{"compound": "Pb₃SnRu₂O₉", "space_group": "P4/mmm", "method": "MACE-MPA-0 (machine-learned potential)", "unit-cell volume (Z = 1) [Å³]": 198.9}
{"compound": "Hg₃ZnTe₄", "space_group": "Amm2", "method": "DFT (r2SCAN)", "unit-cell volume (16 atoms) [Å³]": 539.4, "volume per atom [Å³]": 33.71}
{"compound": "Al (aluminum)", "method": "EAM (force field)", "unit-cell volume [Å³]": 66.43, "number of atoms in the cell": 4}
{"compound": "MgPb", "space_group": "P-6m2", "method": "DFT (r2SCAN)", "unit-cell volume [Å³]": 52.84, "number of formula units Z": 1, "volume per atom [Å³]": 26.42}
{"compound": "CsPbClBr₂", "space_group": "P4/mmm", "method": "DFT-LDA", "unit-cell volume (5 atoms) [Å³]": 186.6}
{"compound": "Mg₂ZnO₃", "space_group": "P-3m1", "method": "PET-MAD-S 1.6 (machine-learned potential)", "unit-cell volume [Å³]": 56.71, "number of atoms in the cell": 6, "volume per atom [Å³]": 9.452}
{"compound": "C₈H₈AgN₃O₃", "space_group": "P-1", "method": "r²SCAN+rVV10", "unit-cell volume (46 atoms) [Å³]": 443.4, "volume per atom [Å³]": 9.640}
{"compound": "La₄Fe₅As₈", "space_group": "Amm2", "method": "DFT (PBE)", "unit-cell volume (34 atoms) [Å³]": 661.6, "volume per atom [Å³]": 19.46}